Simulation summary

r2SCAN with HSE06 band edges gives the point defect V_Sc in monoclinic SrSc2F8 [C2/m] (in the growth limit that most favours this defect) (remark: further charges may be stable) an energy of defect formation with the Fermi level at the gap centre of -0.64 eV.
r2SCAN+rVV10 predicts that tetragonal BaTiO3 (110)/orthorhombic KNbO3 (010), fit 2 has a work of separation of 2.61 J m-2, a smallest cross-interface atomic separation of 2.02 Å and an interfacial dipole of -0.389 eV.
r²SCAN gives rhombohedral Ba5Mo3Tc2O15 [R-3m] a largest local moment of 1.33 Bohr magnetons, a magnetisation μ0M of 0.00 T and a magnitude of the spin polarisation P at the Fermi energy of 0.00 %.
HSE06 + SOC predicts that positive charge carriers (holes) in monoclinic BaWN3 [C2/m] has a highest power factor normalised by the relaxation time at 300 K of 25 ×10¹⁰ W/(m K² s), a highest power factor normalised by the relaxation time at 600 K of 39 ×10¹⁰ W/(m K² s) and a highest power factor normalised by the relaxation time at 900 K of 41 ×10¹⁰ W/(m K² s).